Computed values

LaY2Cu2 [P4/mbm]; r2SCAN meta-GGA; plasma energy: 3.43 eV; RMS Fermi velocity: 2.94 ×10⁵ m/s; product of resistivity and mean free path: 13.3 ×10⁻¹⁶ Ω m²; minimum plasma energy ħω_p: 3.38 eV; highest plasma frequency ωp in any direction: 3.53 eV; figure of merit ρλ along the optimal transport axis: 13.0 ×10⁻¹⁶ Ω m²
La5Pb3 [P6_3/mcm]; r2SCAN meta-GGA; plasma energy: 1.52 eV; RMS Fermi velocity: 2.52 ×10⁵ m/s; product of resistivity and mean free path: 58.5 ×10⁻¹⁶ Ω m²; minimum plasma energy ħω_p: 0.89 eV; highest plasma frequency ωp in any direction: 2.31 eV; figure of merit ρλ along the optimal transport axis: 26.8 ×10⁻¹⁶ Ω m²
Co5Ir4 [I4/mmm]; r2SCAN meta-GGA; plasma energy: 5.59 eV; RMS Fermi velocity: 3.74 ×10⁵ m/s; product of resistivity and mean free path: 6.54 ×10⁻¹⁶ Ω m²; minimum plasma energy ħω_p: 5.46 eV; highest plasma frequency ωp in any direction: 5.85 eV; figure of merit ρλ along the optimal transport axis: 5.68 ×10⁻¹⁶ Ω m²
La2MgCSb [P4/mmm]; r2SCAN meta-GGA; plasma energy: 3.51 eV; RMS Fermi velocity: 5.68 ×10⁵ m/s; product of resistivity and mean free path: 23.2 ×10⁻¹⁶ Ω m²; minimum plasma energy ħω_p: 3.11 eV; highest plasma frequency ωp in any direction: 4.18 eV; figure of merit ρλ along the optimal transport axis: 17.5 ×10⁻¹⁶ Ω m²
CoPd5Cu6 [Immm]; r2SCAN meta-GGA; plasma energy: 5.21 eV; RMS Fermi velocity: 7.35 ×10⁵ m/s; product of resistivity and mean free path: 13.8 ×10⁻¹⁶ Ω m²; minimum plasma energy ħω_p: 5.05 eV; highest plasma frequency ωp in any direction: 5.39 eV; figure of merit ρλ along the optimal transport axis: 13.1 ×10⁻¹⁶ Ω m²
La2CdIn5 [I4/mmm]; r2SCAN meta-GGA; plasma energy: 4.74 eV; RMS Fermi velocity: 7.03 ×10⁵ m/s; product of resistivity and mean free path: 16.6 ×10⁻¹⁶ Ω m²; minimum plasma energy ħω_p: 4.73 eV; highest plasma frequency ωp in any direction: 4.75 eV; figure of merit ρλ along the optimal transport axis: 16.3 ×10⁻¹⁶ Ω m²
Y3ZrPt12 [P4/mmm]; r2SCAN meta-GGA; plasma energy: 3.99 eV; RMS Fermi velocity: 4.18 ×10⁵ m/s; product of resistivity and mean free path: 15.1 ×10⁻¹⁶ Ω m²; minimum plasma energy ħω_p: 3.66 eV; highest plasma frequency ωp in any direction: 4.15 eV; figure of merit ρλ along the optimal transport axis: 13.7 ×10⁻¹⁶ Ω m²
Cs2IrI2Cl4 [I4/mmm]; r2SCAN+rVV10; plasma energy: 1.25 eV; RMS Fermi velocity: 1.98 ×10⁵ m/s; product of resistivity and mean free path: 65.3 ×10⁻¹⁶ Ω m²; minimum plasma energy ħω_p: 1.18 eV; highest plasma frequency ωp in any direction: 1.38 eV; figure of merit ρλ along the optimal transport axis: 51.8 ×10⁻¹⁶ Ω m²
Sr2Pd12Si7 [P-6]; r2SCAN meta-GGA; plasma energy: 2.67 eV; RMS Fermi velocity: 3.07 ×10⁵ m/s; product of resistivity and mean free path: 23.6 ×10⁻¹⁶ Ω m²; minimum plasma energy ħω_p: 2.37 eV; highest plasma frequency ωp in any direction: 3.19 eV; figure of merit ρλ along the optimal transport axis: 17.3 ×10⁻¹⁶ Ω m²
La3Zn2Al3 [Cmcm]; r2SCAN meta-GGA; plasma energy: 1.58 eV; RMS Fermi velocity: 2.60 ×10⁵ m/s; product of resistivity and mean free path: 56.4 ×10⁻¹⁶ Ω m²; minimum plasma energy ħω_p: 1.43 eV; highest plasma frequency ωp in any direction: 1.81 eV; figure of merit ρλ along the optimal transport axis: 43.3 ×10⁻¹⁶ Ω m²
ScHfPd2 [Fm-3m]; r2SCAN meta-GGA; plasma energy: 6.10 eV; RMS Fermi velocity: 5.63 ×10⁵ m/s; product of resistivity and mean free path: 7.86 ×10⁻¹⁶ Ω m²
CaCo2N2 [I4/mcm]; r2SCAN meta-GGA; plasma energy: 2.49 eV; RMS Fermi velocity: 4.25 ×10⁵ m/s; product of resistivity and mean free path: 36.2 ×10⁻¹⁶ Ω m²; minimum plasma energy ħω_p: 0.68 eV; highest plasma frequency ωp in any direction: 3.01 eV; figure of merit ρλ along the optimal transport axis: 25.2 ×10⁻¹⁶ Ω m²
Ba5AlI5 [C2/m]; r2SCAN+rVV10; plasma energy: 0.77 eV; RMS Fermi velocity: 2.06 ×10⁵ m/s; product of resistivity and mean free path: 185 ×10⁻¹⁶ Ω m²; minimum plasma energy ħω_p: 0.71 eV; highest plasma frequency ωp in any direction: 0.81 eV; figure of merit ρλ along the optimal transport axis: 166 ×10⁻¹⁶ Ω m²
Y2Pd4Ga3Ge [P-4m2]; r2SCAN meta-GGA; plasma energy: 4.08 eV; RMS Fermi velocity: 4.81 ×10⁵ m/s; product of resistivity and mean free path: 15.6 ×10⁻¹⁶ Ω m²; minimum plasma energy ħω_p: 2.42 eV; highest plasma frequency ωp in any direction: 4.69 eV; figure of merit ρλ along the optimal transport axis: 11.6 ×10⁻¹⁶ Ω m²
BaZnAlSi2 [I-4m2]; r2SCAN meta-GGA; plasma energy: 4.19 eV; RMS Fermi velocity: 5.98 ×10⁵ m/s; product of resistivity and mean free path: 19.4 ×10⁻¹⁶ Ω m²; minimum plasma energy ħω_p: 3.27 eV; highest plasma frequency ωp in any direction: 4.59 eV; figure of merit ρλ along the optimal transport axis: 17.5 ×10⁻¹⁶ Ω m²
Nb8Ru [I4/mmm]; r2SCAN meta-GGA; plasma energy: 6.12 eV; RMS Fermi velocity: 5.17 ×10⁵ m/s; product of resistivity and mean free path: 7.51 ×10⁻¹⁶ Ω m²; minimum plasma energy ħω_p: 5.51 eV; highest plasma frequency ωp in any direction: 7.19 eV; figure of merit ρλ along the optimal transport axis: 5.38 ×10⁻¹⁶ Ω m²
Co4Ni7Pt [P-1]; r2SCAN meta-GGA; plasma energy: 5.60 eV; RMS Fermi velocity: 4.00 ×10⁵ m/s; product of resistivity and mean free path: 8.61 ×10⁻¹⁶ Ω m²; minimum plasma energy ħω_p: 5.41 eV; highest plasma frequency ωp in any direction: 5.85 eV; figure of merit ρλ along the optimal transport axis: 7.43 ×10⁻¹⁶ Ω m²
FeSn4 [I4/mmm]; r2SCAN meta-GGA; plasma energy: 5.78 eV; RMS Fermi velocity: 9.47 ×10⁵ m/s; product of resistivity and mean free path: 15.0 ×10⁻¹⁶ Ω m²; minimum plasma energy ħω_p: 4.77 eV; highest plasma frequency ωp in any direction: 6.22 eV; figure of merit ρλ along the optimal transport axis: 12.7 ×10⁻¹⁶ Ω m²
Sr2AuZn4Ge3 [P-4m2]; r2SCAN meta-GGA; plasma energy: 4.38 eV; RMS Fermi velocity: 7.30 ×10⁵ m/s; product of resistivity and mean free path: 19.9 ×10⁻¹⁶ Ω m²; minimum plasma energy ħω_p: 2.77 eV; highest plasma frequency ωp in any direction: 5.00 eV; figure of merit ρλ along the optimal transport axis: 15.4 ×10⁻¹⁶ Ω m²
Fe3Co3Ge2 [Pmmm]; r2SCAN meta-GGA; plasma energy: 4.34 eV; RMS Fermi velocity: 5.34 ×10⁵ m/s; product of resistivity and mean free path: 15.7 ×10⁻¹⁶ Ω m²; minimum plasma energy ħω_p: 3.90 eV; highest plasma frequency ωp in any direction: 4.59 eV; figure of merit ρλ along the optimal transport axis: 14.0 ×10⁻¹⁶ Ω m²
Mg3Cu8Zn [R3m]; r2SCAN meta-GGA; plasma energy: 6.78 eV; RMS Fermi velocity: 8.05 ×10⁵ m/s; product of resistivity and mean free path: 9.41 ×10⁻¹⁶ Ω m²; minimum plasma energy ħω_p: 6.70 eV; highest plasma frequency ωp in any direction: 6.93 eV; figure of merit ρλ along the optimal transport axis: 9.19 ×10⁻¹⁶ Ω m²
Sr2La4Bi3N2 [I4/mmm]; r2SCAN+rVV10; plasma energy: 1.77 eV; RMS Fermi velocity: 3.55 ×10⁵ m/s; product of resistivity and mean free path: 59.8 ×10⁻¹⁶ Ω m²; minimum plasma energy ħω_p: 0.47 eV; highest plasma frequency ωp in any direction: 2.14 eV; figure of merit ρλ along the optimal transport axis: 40.8 ×10⁻¹⁶ Ω m²
Au6ZnSn [C2/m]; r2SCAN meta-GGA; plasma energy: 7.15 eV; RMS Fermi velocity: 10.1 ×10⁵ m/s; product of resistivity and mean free path: 10.2 ×10⁻¹⁶ Ω m²; minimum plasma energy ħω_p: 6.60 eV; highest plasma frequency ωp in any direction: 7.55 eV; figure of merit ρλ along the optimal transport axis: 9.34 ×10⁻¹⁶ Ω m²
ZrCo4B4 [P4_2/n]; r2SCAN meta-GGA; plasma energy: 1.36 eV; RMS Fermi velocity: 1.81 ×10⁵ m/s; product of resistivity and mean free path: 54.5 ×10⁻¹⁶ Ω m²; minimum plasma energy ħω_p: 1.13 eV; highest plasma frequency ωp in any direction: 1.47 eV; figure of merit ρλ along the optimal transport axis: 49.8 ×10⁻¹⁶ Ω m²